Calculated properties

Crystal & Symmetry & Functional & Result \\
\hline
Ca$_2$Sr$_2$As$_2$O & I4/mmm & r2SCAN meta-GGA & volume of the unit cell (Z = 2) 343.8 Å³; volume per atom 24.56 Å³ \\
Mo$_2$SSe$_3$ & Cm & r2SCAN+rVV10 & volume of the unit cell 500.7 Å³; number of atoms in the cell 24 \\
InNb$_6$Si & F4$_1$32 & r2SCAN meta-GGA & volume of the unit cell (Z = 8) 1136 Å³; volume per atom 17.75 Å³ \\
Ti$_2$HfS$_6$ & C2/m & MACE-MPA-0+D3(BJ) (machine-learned potential) & volume of the unit cell 357.1 Å³; number of atoms in the cell 18 \\